Calculated properties

- clinopyroxene MgGeO3 in C2/c: r²SCAN+U magnetic moment per formula unit 0.00 μB
- TiNiO3 in R3c: HSE06 hybrid DFT (remark: not the ground state) net moment 2.0 μB/formula unit
- CaMgCd4 in F-43m: DFT (PBEsol) net moment 0.00 μB/formula unit
- Pt₃Ga₅Sn intermetallic in P3m1, trigonal: r2SCAN meta-GGA magnetic moment 0.00 μB per formula unit
- tetrahedrite Cu₁₂Sb₄S₁₃: r2SCAN meta-GGA net moment 1.97 μB/formula unit
- Gd₃SnB (gadolinium tin boride) in Pm3̄m, cubic: r2SCAN meta-GGA total magnetic moment 0.00 μB per formula unit
- LiSr₂Be₂N₃ (lithium strontium beryllium nitride) in Immm, orthorhombic: r²SCAN+rVV10 total magnetic moment per formula unit 0.00 μB
- BaMn₂Pb₂ intermetallic in I4/mmm, tetragonal: DFT (PBEsol) net magnetic moment 0.00 μB/formula unit
- LiTbCu₂P₂ (lithium terbium copper phosphide) in P3̄m1, trigonal: r2SCAN meta-GGA (remark: 4f moments left out) total magnetic moment per formula unit 0.00 μB
- NiCrOF₅ in P1, triclinic: r²SCAN+U net moment per formula unit 0.00 μB
- MnPt₄Zn₃ intermetallic in I4/mmm, tetragonal: r2SCAN meta-GGA net moment per formula unit 0.00 μB
- Ni4Ag in C2/m: HSEsol (remark: another spin order may be lower) net moment 3.41 μB/formula unit
- Fe₃Al₂Ga intermetallic in P3̄m1, trigonal: r2SCAN meta-GGA (remark: another spin order may be lower) net moment per formula unit 5.98 μB
- NiCr₃O₆ (nickel chromium oxide) in R3, rhombohedral: r²SCAN+rVV10 total magnetic moment per formula unit 0.00 μB
- Li₂MnF₄ (lithium manganese fluoride) in Pc, monoclinic: DFT (PBE) magnetic moment 0.00 μB/formula unit
- LiZnGe in P-6m2: r2SCAN meta-GGA net magnetic moment 0.00 μB/formula unit
- Au₂RuSe₃ (gold ruthenium selenide) in P1̄, triclinic: r²SCAN+rVV10 magnetic moment 0.00 μB per formula unit
- LaYIn₄ intermetallic in Amm2, orthorhombic: r2SCAN meta-GGA total magnetic moment per formula unit 0.00 μB
- UNI in P4/nmm, tetragonal: HISS net moment per formula unit 2.00 μB
- KLu2FeSe6 in R-3: r²SCAN+rVV10 (remark: another spin order may be lower) total magnetic moment 3.31 μB/formula unit
- Co₂PuCl₈ (cobalt plutonium chloride) in P1̄, triclinic: r²SCAN+U+rVV10 net moment per formula unit 4.00 μB
- GdAl₂₂O₃₄ (gadolinium aluminum oxide) in P1̄, triclinic: r2SCAN meta-GGA net magnetic moment 0.00 μB per formula unit
- Co2GaGe in Fm-3m: DFT (PBEsol) net magnetisation 1.18 μB per formula unit
- RbK₃S₂ (rubidium potassium sulfide) in Pn3̄m, cubic: r2SCAN meta-GGA magnetic moment per formula unit 0.00 μB
- Cs₂HgSn intermetallic in P1, triclinic: r2SCAN meta-GGA total magnetic moment 0.00 μB per formula unit
- FeSc3N in Pm-3m: DFT-LDA (remark: doubtful; another spin order may be lower) net magnetisation 0.79 μB per formula unit
- LaBC₇ in Ama2, orthorhombic: DFT (PBE) magnetic moment per formula unit 0.00 μB
- InNiGaF₆ (indium nickel gallium fluoride) in P312, trigonal: PBEsol+SOC total spin moment per formula unit 2.00 μB
- Dy₃Sb₂Te in Immm, orthorhombic: r²SCAN+rVV10 (remark: 4f moments left out) magnetic moment 0.00 μB per formula unit
- Ta₄SiC₂ in Cmcm, orthorhombic: DFT (PBEsol) total magnetic moment 0.00 μB per formula unit
- RaCo₂N₂ (radium cobalt nitride) in I4/mcm, tetragonal: r2SCAN meta-GGA magnetic moment per formula unit 0.00 μB
- Ca₅Al₂Sb₆ (calcium aluminum antimonide) in Pbam, orthorhombic: r2SCAN meta-GGA net moment per formula unit 0.00 μB